Simulation summary

β-Al0.25Ga1.75O3/β-AlGaO3 on β-AlGaO3(−201) was studied in a dielectric-dependent hybrid + SOC (remark: this method failed a lab check: barrier for holes), where its valence-band offset (first layer minus the second layer) equals 0.201 eV. Within a dielectric-dependent hybrid + SOC, SrZrO3/Ba0.5Pb0.5TiO3 on PrScO3(001) is found to have a valence-band offset (first layer minus the second layer) of -1.242 eV, a calculated bandgap of the first layer of 5.876 eV and a calculated bandgap of the second layer of 2.631 eV. Within HSE06 + SOC, Al0.25Ga0.75As0.375Sb0.625/In0.375Ga0.625As on InP(001) is found to have a valence-band offset (first layer minus the second layer) of 0.350 eV and a calculated bandgap of the second layer of 0.602 eV. Within a dielectric-dependent hybrid + SOC, the β-AlGaO3/β-(AlxGa1−x)2O3 (x = 0.125) interface, coherently strained to (001)-oriented β-Al1.25Ga0.75O3 (remark: this method failed a lab check: barrier for holes) is found to have a valence-band offset (first layer minus the second layer) of -0.109 eV. Al0.375Ga0.625N/In0.0625Al0.6875Ga0.25N on AlN(0001) was studied in HSE06 + SOC (remark: this method failed a lab check: barrier for holes), where its valence-band offset (first layer minus the second layer) equals 0.012 eV. the BaZrO3/BaZrxSn1−xO3 (x = 0.75) interface, coherently strained to (001)-oriented BaZr0.5Sn0.5O3 was studied in a dielectric-dependent hybrid + SOC, where its valence-band offset (first layer minus the second layer) equals 0.0111 eV, its calculated bandgap of the first layer equals 5.24 eV and its calculated bandgap of the second layer equals 5.50 eV. Within HSE06 + SOC, the GaAs1−xPx (x = 0.125)/In0.125Al0.75Ga0.125P0.8125Sb0.1875 interface, coherently strained to (001)-oriented GaAs0.875P0.125 is found to have a valence-band offset (first layer minus the second layer) of 0.362 eV, a calculated bandgap of the first layer of 1.47 eV and a calculated bandgap of the second layer of 1.70 eV. the SrxPb1−xZrO3 (x = 0.5)/PbZrO3 interface, coherently strained to (001)-oriented Sr0.5Pb0.5ZrO3 was studied in a dielectric-dependent hybrid + SOC, where its valence-band offset (first layer minus the second layer) equals -0.0455 eV, its calculated bandgap of the first layer equals 4.46 eV and its calculated bandgap of the second layer equals 3.60 eV. Within a dielectric-dependent hybrid + SOC, the K0.5Na0.5Ta0.5Nb0.5O3/BaxSr1−xTiO3 (x = 0.5) interface, coherently strained to (001)-oriented SrTiO3 is found to have a valence-band offset (first layer minus the second layer) of -0.390 eV, a calculated bandgap of the first layer of 3.52 eV and a calculated bandgap of the second layer of 3.30 eV. Within a dielectric-dependent hybrid + SOC, the SrSnO3/LaScO3 interface, coherently strained to (001)-oriented LaScO3 is found to have a valence-band offset (first layer minus the second layer) of -0.590 eV, a calculated bandgap of the first layer of 4.255 eV and a calculated bandgap of the second layer of 6.168 eV. Within HSE06 + SOC, the AlxGa1−xN (x = 0.625)/InxGa1−xN (x = 0.125) interface, coherently strained to (0001)-oriented GaN (remark: this method failed a lab check: barrier for holes) is found to have a valence-band offset (first layer minus the second layer) of -0.500 eV. Within a dielectric-dependent hybrid + SOC, β-Al1.5In0.25Ga0.25O3/β-Al1.25Ga0.75O3 on β-Ga2O3(010) (remark: this method failed a lab check: barrier for holes) is found to have a valence-band offset (first layer minus the second layer) of -0.123 eV. Within HSE06 + SOC, the In0.125Al0.75Ga0.125N/AlN interface, coherently strained to (0001)-oriented AlN (remark: this method failed a lab check: barrier for holes) is found to have a valence-band offset (first layer minus the second layer) of 0.480 eV. the YScO3/CaHfO3 interface, coherently strained to (001)-oriented CaHfO3 was studied in a dielectric-dependent hybrid + SOC, where its valence-band offset (first layer minus the second layer) equals 0.569 eV, its calculated bandgap of the first layer equals 6.534 eV and its calculated bandgap of the second layer equals 6.698 eV. Within HSE06 + SOC, GaAs/In0.25Al0.75As0.25P0.75 on GaAs(001) is found to have a valence-band offset (first layer minus the second layer) of 0.696 eV, a calculated bandgap of the first layer of 1.304 eV and a calculated bandgap of the second layer of 1.998 eV.